Calculations on hexagonal YPtP (#187) with r²SCAN yield a unit-cell volume (3 atoms) of 57.06 Å³ and a volume per atom of 19.02 Å³.

Calculations on BaIn3 (Pm-3m) with LDA yield a unit-cell volume of 113.5 Å³, a number of formula units Z of 1 and a volume per atom of 28.36 Å³.

Calculations on tetragonal Fe2Pd3Cu (#123) with r²SCAN+rVV10 yield a unit-cell volume (6 atoms) of 80.43 Å³.

Calculations on tetragonal LaHgTe (#129) with r²SCAN yield a unit-cell volume of 185.0 Å³ and a number of formula units Z of 2.

With LDA, we obtain for In2GaAlP4 (Pmm2) a unit-cell volume of 177.9 Å³, a number of atoms in the cell of 8 and a volume per atom of 22.24 Å³.

With r²SCAN, we obtain for tetragonal Hf2Au3Cu (#99) a unit-cell volume (Z = 1) of 105.4 Å³.

Calculations on CsLiPb2Cl6 (P4/mmm) with PBE yield a unit-cell volume of 369.4 Å³ and a number of formula units Z of 1.

With r²SCAN, we obtain for orthorhombic NiRhB (#62) a unit-cell volume (Z = 4) of 117.5 Å³.

With r²SCAN, we obtain for inverse Heusler Mn2RuSi a unit-cell volume (16 atoms) of 195.0 Å³.

With r²SCAN+U, we obtain for trigonal CsCr(PO4)2 (#147) a unit-cell volume of 181.9 Å³ and a number of formula units Z of 1.

With r²SCAN, we obtain for tetragonal LiAcAsH (#129) a unit-cell volume (Z = 2) of 155.0 Å³.

With PBEsol, we obtain for Mo3VO8 (Pmm2) a unit-cell volume of 210.6 Å³ and a number of formula units Z of 1.

With r²SCANh, we obtain for orthorhombic Li2Sr3B26 (#65) a unit-cell volume (Z = 2) of 602.6 Å³.

With r²SCAN+U, we obtain for triclinic NiGeO2 (#1) a unit-cell volume of 100.5 Å³ and a number of formula units Z of 2.

With rVV10, we obtain for skippenite (Bi2Se2Te) (R-3m) a unit-cell volume (hexagonal axes, Z = 3) of 478.4 Å³.

With PBEsol, we obtain for rhombohedral VMoF6 (#148) a unit-cell volume (hexagonal axes, Z = 3) of 319.8 Å³.